Simulation summary

Crystal & Space group & Method & Remark & Magnetic moment [μB per formula unit] \\
\hline
hexagonal LiHf2N3 & No. 194 & DFT (r2SCAN) & - & 0.00 \\
hexagonal LaCo2 & No. 191 & hybrid DFT (HSE06) & doubtful: the cells may be in different spin or electronic states, so their differences needn't come from the stated change; other calculations of this phase find no net moment & 2.50 \\
monoclinic KRuO3 & No. 11 & AM05 & another spin order may be lower & 0.89 \\
Ba4Mn3O9 & P-6m2 & r2SCAN+U & - & 0.00 \\
monoclinic K2LaPaSe4 & No. 10 & r2SCAN+rVV10 & - & 1.98 \\
monoclinic KCr2F6 & No. 14 & hybrid DFT (HSE06) & - & 0.00 \\
MgSc2Ga2O7 & P63mc & DFT (r2SCAN) & - & 0.00 \\
monoclinic sodium cobalt pyrophosphate & No. 15 & DFT (r2SCAN) & - & 0.00 \\
SrPt3Ga2 & P6/mmm & DFT (r2SCAN) & - & 0.00 \\
LaYCl3 & C2/m & HSEsol & - & 0.00 \\
orthorhombic FeCoPtNi & No. 47 & DFT-PBE & - & 5.53 \\
cubic BaMn3Ni4O12 & No. 204 & DFT (r2SCAN) & another spin order may be lower & 15.0 \\
tetragonal NbPO2N2 & No. 109 & hybrid DFT (HSE06) & - & 0.00 \\
Mn3Cu3Sn2 & P-6m2 & PW91 & another spin order may be lower & 7.70 \\
orthorhombic Pr3Ge2Si2 & No. 71 & DFT (r2SCAN) & 4f moments left out & 0.00 \\
hexagonal vanadium ditelluride & No. 186 & hybrid DFT (HSE06) & another spin order may be lower & 1.46 \\
cubic CrAl & No. 221 & DFT (r2SCAN) & - & 0.00 \\
Co2RhIr & Pmm2 & RPBE & another spin order may be lower & 3.87 \\
cubic YSc3O6 & No. 206 & DFT (r2SCAN) & - & 0.00 \\
Heusler ErCu2In & - & DFT-PBE & 4f moments left out & 0.00 \\
trigonal BaMnIrO6 & No. 149 & r2SCAN+U & - & 0.00 \\
rhombohedral bismuth ferrite & No. 160 & rSCAN & other calculations of this phase find no net moment & 5.0 \\
V2Ir2O7 & Fd-3m & DFT (r2SCAN) & another spin order may be lower & 4.12 \\
Y3Co & Pnma & DFT (r2SCAN) & - & 0.00 \\
monoclinic Pr2YPt2 & No. 12 & DFT (r2SCAN) & 4f moments left out & 0.4 \\
tetragonal SrSm2Se4 & No. 122 & r2SCAN+rVV10 & 4f moments left out & 0.00 \\
trigonal MnFeCoNi & No. 156 & BEEF-vdW & another spin order may be lower & 1.94 \\
orthorhombic InTaO3F2 & No. 51 & hybrid DFT (HSE06) & - & 0.00 \\
trigonal TlSbO3 & No. 163 & r2SCAN+rVV10 & - & 0.00 \\
orthorhombic K2NaAlP2 & No. 72 & DFT (r2SCAN) & - & 0.00 \\
orthorhombic Mn3Pd5 & No. 65 & DFT (r2SCAN) & - & 4.26 \\
rhombohedral NaTi2Cl6 & No. 146 & r2SCAN+U+rVV10 & the magnetic order is undecided & 3.00 \\